First-principles data

Formula; Functional; W_sep [J m-2]; Shortest interatomic distance across the interface [Å]; Dipole-induced potential shift at the interface [eV]
P63/m AcBr3(11-20) on F-43m AlP(110); r2SCAN+rVV10; 0.31; 2.45; -0.74